## Ba₄AgF₁₀ [R3̄m]
r2SCAN results
dNN(Ag–F): 2.09 angstrom
dNN(Ba–F): 2.52 angstrom